hexagonal LaGa2(10-11)/hexagonal TaSi2(0001) interface / r2SCAN+rVV10 / W_sep 2.47 J m⁻² / shortest interfacial contact distance 2.46 Å / work function of the film minus that of the substrate -0.58 eV
Zn5In (P4/mmm) / DFT (r2SCAN) / Zn 3d orbital occupancy per atom 10 / zinc 3d band centre (filled states only, Fermi level at zero) -7.81 eV / In 5s orbital occupancy per atom 1.3 / indium 5s band centre (filled states only, Fermi level at zero) -5.54 eV / In 5p orbital occupancy per atom 2.5 / indium 5p band centre (filled states only, Fermi level at zero) -4.12 eV
Heusler GdInPd2 / DFT (r2SCAN) / magnetic moment 0.0 μB per atom
B3Si (Imma, No. 74), In_Si defect, 8h position, fractional coordinates 0, 0.15, 0.0 / r2SCAN with HSE06 band edges / (+/0) level relative to the valence band maximum 0.79 eV / (+/0) level's depth below the conduction band minimum 1.39 eV / (0/-) level relative to the valence band maximum 1.49 eV / (0/-) level's depth below the conduction band minimum 0.69 eV
LaSbSn2 (P4/mmm, No. 123) / r2SCAN+rVV10 / mean Bader effective charge QB of La 1.40 e / mean Bader effective charge QB of Sn -0.31 e / mean Bader effective charge QB of Sb -0.77 e
CGaTi3 (Pmmn, No. 59) / DFT (r2SCAN) / unscreened plasma frequency 2.42 eV / √⟨v_F²⟩ 2.61 ×10⁵ m/s / electrical resistivity times electron MFP 24.4 ×10⁻¹⁶ Ω m² / smallest principal plasma frequency 1.79 eV / ωp,max 3.10 eV / electrical resistivity times electron mean free path (ρ·λ) for transport along the best axis 17.2 ×10⁻¹⁶ Ω m²
Ba2Ge3Rh2Si3 (C2, No. 5), -2.25% [001] uniaxial strain, lateral dimensions fixed / BEEF-vdW / DOS near EF (about ±0.2 eV) 0.428 states/eV per atom / ΔE vs. the undeformed cell 4.867 meV per atom / uniaxial normal stress (compression negative) -3.263 GPa
F2ILiO2 (Cmcm, No. 63) / hybrid DFT (HSE06) / calculated VBM–CBM gap 5.8 eV